Within r2SCAN, phosphorus (P) [Imma] is found to have a cell volume (4 atoms) of 64.12 Å³.
SrAs2 [P2_1/m] was studied in MACE-MPA-0 (machine-learned potential), where its cell volume V (6 atoms) equals 156.1 Å³ and its volume per atom equals 26.02 Å³.
Within r2SCAN, TiFeB2 [Amm2] is found to have a unit-cell volume of 74.33 Å³, a number of formula units Z of 2 and a volume per atom of 9.291 Å³.
Within HSE06, Ba4CoAu [C2/m] is found to have a unit cell volume of 552.2 Å³ and a number of formula units Z of 2.